Computed values

We ran r2SCAN on the Ag(Fe) defect (site 2 of 6) in Co1 Fe9 Mn1 Pt1 [P4mm] (1 in 18) and found that its near-Fermi-level density of states (DOS, window half-width ≈ 0.4 eV) is 0.595 states/eV per atom, its spin polarization around the Fermi energy is -54.45 % and its maximum spin magnetic moment on a single atom is 3.438 μ_B.